First-principles data

| Formula | Space group | System | Method | Remark | Result |
|---|---|---|---|---|---|
| K2HI2O6Cl | Pca21 | - | r2SCAN | - | mean electron mass 1.00 electron masses |
| ZnSiAsP | Cc | Si vacancy | r²SCAN with HSE06 band edges | further charges may be stable | transition level above valence band (+2/+1) 0.25 eV; transition level below conduction band (+2/+1) 1.56 eV; transition level above valence band (+1/0) 0.45 eV; transition level below conduction band (+1/0) 1.36 eV; transition level above valence band (0/-3) 1.40 eV; transition level below conduction band (0/-3) 0.41 eV |
| MgMnI4 | C2/m | - | r²SCAN+U+rVV10 | - | nearest neighbours (Mg–I) 2.92 Å; nearest neighbours (Mn–I) 2.92 Å |
| TaCuRb2Se4 | Fddd | Mg dopant on a Cu site (Mg_Cu) | r²SCAN+rVV10 with HSE06 band edges | - | transition level above valence band (+1/0) 1.98 eV; transition level below conduction band (+1/0) 0.93 eV; transition level above valence band (0/-1) 2.60 eV; transition level below conduction band (0/-1) 0.31 eV |
| carbon | Fd-3m | Si–Sn defect pair (Si_C–Sn_C) | HSE06 | - | transition level above valence band (+2/+1) 1.18 eV; transition level below conduction band (+2/+1) 4.12 eV; transition level above valence band (+1/0) 1.39 eV; transition level below conduction band (+1/0) 3.91 eV |
| amorphous Sn57In35Zn8 oxide | - | - | r²SCAN+rVV10 | a learned potential made the glass; this method failed its lab check; its conductivities tend to be low | Allen-Feldman thermal conductivity at 300 K 0.810 W/(m K); thermal diffusivity at 300 K 0.328 mm²/s |
| Zr3NbN3 | Cmcm | - | PBEsol | - | density of states within about 0.4 eV of the Fermi level 0.458 states/eV per atom; shear modulus (Hill average) 110.6 GPa; Young's modulus (Hill average) 287.1 GPa; Poisson's ratio (Hill average) 0.298; longitudinal speed of sound in a polycrystal 7.171 km/s; transverse speed of sound in a polycrystal 3.848 km/s |
| Ag2MgBa | R3m | - | r2SCAN | - | nearest neighbours (Mg–Ag) 2.79 Å; nearest neighbours (Ag–Ag) 2.83 Å; nearest neighbours (Ba–Mg) 3.41 Å |